Calculated properties

Compound, Symmetry, Method, Bulk modulus [GPa], measured
SbSeF, #156, r²SCAN+rVV10, 27.0, -
zinc-blende InSb, F-43m, r²SCAN+rVV10, 45.0, bulk modulus 47 GPa (zincblende)
V6WAl, #38, r2SCAN, 189, -
Hf4C2S, #166, r2SCAN, 165, -
La8Sn3Sb3, C2, r²SCAN+rVV10, 52.6, -
Ba3Ru2O7, #65, r²SCAN+rVV10, 75.2, -
ZrVCo, #38, r2SCAN, 142, -
CaZrTi2O7, #2, r2SCAN, 172, -
PbBrF, #129, r2SCAN, 32.8, -
Ca5Ta4O15, P-3m1, r2SCAN, 138, -